Computed values

Task: estimate the r²SCAN result for RuSeS in P213.
Answer: strongest IR peak position 361 1/cm, IIR of the strongest band 482 km/mol, IR intensity summed over all modes 1014 km/mol and ωLO,max 382 1/cm

Q: What does r²SCAN give for chalcopyrite BeSnN2?
A: The strongest IR peak position is 652 1/cm, the IIR of the strongest band is 1833 km/mol, the IR intensity summed over all modes is 4215 km/mol and the ωLO,max is 803 1/cm.

Q: What does r²SCAN give for NbO(PO4) in P4/n?
A: The strongest IR peak position is 1009 1/cm, the IIR of the strongest band is 5413 km/mol, the IR intensity summed over all modes is 10535 km/mol and the ωLO,max is 1227 1/cm.

Task: estimate the r2SCAN+U and HSE06 result for CrMoO3 in R-3.
Answer: strongest IR peak position 498 1/cm, IIR of the strongest band 1772 km/mol, IR intensity summed over all modes 3954 km/mol and ωLO,max 696 1/cm

Q: What does r2SCAN+rVV10 and r2SCAN give for LiSn(NH2)3 in P21/c?
A: The strongest IR peak position is 469 1/cm, the IIR of the strongest band is 428 km/mol, the IR intensity summed over all modes is 2642 km/mol and the ωLO,max is 3559 1/cm.

Q: What does r2SCAN+U and HSE06 give for Sr2Co(SeO3)3 in P-1?
A: The strongest IR peak position is 733 1/cm, the IIR of the strongest band is 975 km/mol, the IR intensity summed over all modes is 6853 km/mol and the ωLO,max is 849 1/cm.

Task: estimate the r2SCAN+U and HSE06 result for CrWF6 in R-3.
Answer: strongest IR peak position 518 1/cm, IIR of the strongest band 1607 km/mol, IR intensity summed over all modes 2871 km/mol and ωLO,max 667 1/cm

Q: What does r²SCAN give for SrAl4S7 in Pmn21?
A: The strongest IR peak position is 421 1/cm, the IIR of the strongest band is 764 km/mol, the IR intensity summed over all modes is 5365 km/mol and the ωLO,max is 552 1/cm.

Task: estimate the r2SCAN+rVV10 and HSE06 result for Cu2(OH)3Cl in P21/m.
Answer: strongest IR peak position 3501 1/cm, IIR of the strongest band 2049 km/mol, IR intensity summed over all modes 5139 km/mol and ωLO,max 3643 1/cm

Task: estimate the r²SCAN result for BaAg2SiS4 in I222.
Answer: strongest IR peak position 501 1/cm, IIR of the strongest band 628 km/mol, IR intensity summed over all modes 2602 km/mol and ωLO,max 536 1/cm

Q: What does r²SCAN give for Ca8PtN4 in F-43m?
A: The strongest IR peak position is 324 1/cm, the IIR of the strongest band is 9034 km/mol, the IR intensity summed over all modes is 12461 km/mol and the ωLO,max is 448 1/cm.

Task: estimate the PBEsol+U result for CaV3O7 in Pnma.
Answer: strongest IR peak position 546 1/cm, IIR of the strongest band 2196 km/mol, IR intensity summed over all modes 7418 km/mol and ωLO,max 1059 1/cm

Task: estimate the r²SCAN result for Y2MoO6 in P42/mnm.
Answer: strongest IR peak position 484 1/cm, IIR of the strongest band 3363 km/mol, IR intensity summed over all modes 14223 km/mol and ωLO,max 754 1/cm

Task: estimate the r²SCAN result for spinel ZnAl2S4.
Answer: strongest IR peak position 338 1/cm, IIR of the strongest band 2622 km/mol, IR intensity summed over all modes 3890 km/mol and ωLO,max 478 1/cm

Task: estimate the r²SCAN result for Li2SnTeO6 in Pnn2.
Answer: strongest IR peak position 250 1/cm, IIR of the strongest band 709 km/mol, IR intensity summed over all modes 6496 km/mol and ωLO,max 785 1/cm

Q: What does r²SCAN give for Na2MoO3(SeO3) in P213?
A: The strongest IR peak position is 689 1/cm, the IIR of the strongest band is 2227 km/mol, the IR intensity summed over all modes is 5643 km/mol and the ωLO,max is 925 1/cm.